Within PBEsol, ordered ZnSi0.25Ge0.75As2 (space group C2) is found to have a unit-cell volume (32 atoms) of 713.4 Å³.
Within rVV10, WTa2S5Te (space group P3m1) is found to have a volume of the unit cell (Z = 1) of 184.7 Å³.
In8Se3 (space group R-3m) was studied in r²SCAN+rVV10, where its cell volume (hexagonal axes, Z = 3) equals 861.6 Å³.
Ba3YInSb4 (space group Pnnm) was studied in HSE06, where its unit cell volume equals 1375 Å³ and its number of atoms in the cell equals 36.
PdRhIn2 (space group Fm-3m) was studied in r²SCAN, where its conventional cell volume equals 271.2 Å³, its number of formula units Z equals 4 and its volume per atom equals 16.95 Å³.
MgCdSb4 (space group F222) was studied in r²SCAN+rVV10, where its cell volume V equals 739.4 Å³ and its number of formula units Z equals 4.
Within r²SCAN, Pb4SeS3 (space group Cmmm) is found to have a unit-cell volume of 437.8 Å³, a number of formula units Z of 2 and a volume per atom of 27.36 Å³.
calcium oxide was studied in SevenNet-0 (machine-learned potential), where its conventional cell volume equals 113.3 Å³, its number of atoms in the cell equals 8 and its volume per atom equals 14.16 Å³.
Within LDA, ordered AsSbS1.5Se1.5 (space group R3m) is found to have a unit-cell volume (hexagonal axes, 30 atoms) of 664.9 Å³.
Within LDA, BaCdS2 (space group Pnma) is found to have a cell volume (Z = 4) of 401.3 Å³.
molybdenum disulfide (space group Cm) was studied in GFN1-xTB (tight binding) (remark: doubtful: it relaxed to a cell whose proportions differ from the given one's by over 8%), where its volume of the unit cell equals 106.8 Å³ and its number of atoms in the cell equals 6.
Lu5Si3 (space group P63/mcm) was studied in r²SCAN+rVV10, where its unit cell volume equals 352.0 Å³ and its number of atoms in the cell equals 16.
Fe2CoPt2Ni3 (space group Pmmm) was studied in EAM (force field), where its conventional cell volume equals 93.27 Å³, its number of formula units Z equals 1 and its volume per atom equals 11.66 Å³.
Within PBE, MgCr2S4 (space group Fd-3m) is found to have a volume of the unit cell (Z = 8) of 1062 Å³.
Within WC, InZn2Sn (space group Fm-3m) is found to have a volume of the conventional unit cell of 329.5 Å³ and a number of atoms in the cell of 16.
Within PET-OMAD-S (machine-learned potential), Y3PdZn2 (space group P-3m1) is found to have a unit cell volume (6 atoms) of 128.3 Å³.
AlB5N6 (space group P-6m2) was studied in PBE+D3(BJ), where its unit cell volume (Z = 1) equals 119.1 Å³.
Within HSE06+D3, CuSbSe2 (space group Pnma) is found to have a unit-cell volume (Z = 4) of 350.4 Å³.
Within PBEsol, Pb2SnSTe2 (space group I4/mmm) is found to have a conventional cell volume (Z = 2) of 365.8 Å³.
Within r²SCAN, ordered CaAgBiSe1.5S1.5 (space group Pm) is found to have a unit cell volume of 311.5 Å³ and a number of atoms in the cell of 12.
Pd4NiAuSn2 (space group Pmmm) was studied in SevenNet-0 (machine-learned potential), where its unit cell volume equals 131.5 Å³ and its number of atoms in the cell equals 8.
Within r²SCAN, copper zinc germanium sulfide (space group Ama2) is found to have a volume of the unit cell (32 atoms) of 593.1 Å³.
Within r²SCAN, Zr4Cu3 (space group I4/mmm) is found to have a unit cell volume of 254.5 Å³ and a number of formula units Z of 2.
double perovskite Cs2TlAgBr6 was studied in HSE06, where its unit cell volume equals 1398 Å³ and its number of atoms in the cell equals 40.